First-principles data

1. In2AsSb [P-4m2]: r2SCAN volume of the unit cell 127.2 Å³, number of formula units Z 1
2. In3AlN4 [Pm]: PBEsol volume of the unit cell (8 atoms) 112.3 Å³
3. Ta4AgPd5 [Cmmm]: HSE12 volume of the unit cell (Z = 2) 321.3 Å³
4. Li4VS4 [Pnma]: r2SCAN+rVV10 volume of the unit cell 660.6 Å³, number of atoms in the cell 36, volume per atom 18.35 Å³